Simulation summary

Calculations on CoCuSb [F-43m, no. 216] with GGA-PBEsol yield a unit cell volume (Z = 4) of 196.5 Å³.
Calculations on Li3BN2 [C2/m, no. 12] with r2SCANh yield a unit cell volume of 109.8 Å³ and a number of formula units Z of 2.
With PET-OMAD-S (machine-learned potential), we obtain for Cu3Ag3Sn2 [Pmm2, no. 25] a unit cell volume (Z = 1) of 128.5 Å³.
Calculations on Ti3STe5 [P3m1, no. 156] with SCAN+rVV10 yield a unit cell volume (Z = 1) of 233.6 Å³.
Calculations on YPd4Ga6 [P-6m2, no. 187] with r²SCAN yield a unit cell volume of 184.4 Å³ and a number of formula units Z of 1.
With r²SCAN, we obtain for KGeO(AsO4) [Cmce, no. 64] a unit cell volume (Z = 8) of 778.9 Å³ and a volume per atom of 12.17 Å³.
With r2SCAN+rVV10, we obtain for AlHSe [Pbca, no. 61] a unit cell volume of 462.0 Å³ and a number of atoms in the cell of 24.
Calculations on AcAu3Ga2 [Pnma] with r²SCAN yield a unit cell volume (Z = 4) of 514.6 Å³.
With AM05, we obtain for V6WPd [I4/mmm, no. 139] a unit cell volume of 214.6 Å³ and a number of atoms in the cell of 16.
Calculations on CaNiGa6 [P4/mmm, no. 123] with GGA-PBEsol yield a unit cell volume (Z = 1) of 139.2 Å³.
Calculations on Y2Ag5 [Ibam] with r²SCAN yield a unit cell volume (28 atoms) of 591.1 Å³.
With r²SCAN, we obtain for cubic CsClO4 [F-43m, no. 216] a unit cell volume of 492.2 Å³ and a number of formula units Z of 4.